According to r2SCAN, Zr5Sn3Se (P63/mcm) has a volume of the conventional unit cell (18 atoms) of 389.7 Å³.
At the PW91 level, Sr3Cd (Fm-3m) shows a cell volume (Z = 4) of 625.1 Å³ and a volume per atom of 39.07 Å³.
At the r2SCAN+U level, BaCuNiF₇ (No. 5) shows a unit cell volume (Z = 4) of 508.8 Å³.
At the rev-vdW-DF2 level, Ge₂SnSe₂Te₂ (No. 12) shows a volume of the unit cell (14 atoms) of 382.1 Å³.
According to PET-OMat-S+D3(BJ) (machine-learned potential), In₂Ga₄As₃Sb₃ (No. 156) has a cell volume of 332.8 Å³, a number of formula units Z of 1 and a volume per atom of 27.73 Å³.
At the r2SCAN level, CaCu₄Au₈ (No. 139) shows a volume of the conventional unit cell of 433.9 Å³, a number of formula units Z of 2 and a volume per atom of 16.69 Å³.
According to PET-OMat-S (machine-learned potential), LaTlSeTe (No. 160) has a unit cell volume (hexagonal axes) of 427.4 Å³ and a number of formula units Z of 3.
At the PBEsol level, CuCd₂GaTe₃S (No. 8) shows a volume of the unit cell (16 atoms) of 446.0 Å³ and a volume per atom of 27.87 Å³.